| Compound | Symmetry | System | Method | Surface ionisation energy [eV] |
|---|---|---|---|---|
| GeBi2Se4 | R-3m | sheet, 1 layer | DFT-LDA | 5.81 |
| tetragonal Ag2MgGeTe4(001) surface | I-42m | - | r²SCAN | 5.14 |
| cubic ordered Hg0.25Cd0.75Te(110) surface | P-43m | outermost layer HgCdTe2, subsurface Cd2Te2, from the bulk band edges | r2SCAN+rVV10 | 5.43 |
| monoclinic CsCN5(011) surface | P21/c | outermost layer N, subsurface CsN, from the bulk band edges | HSE | 6.71 |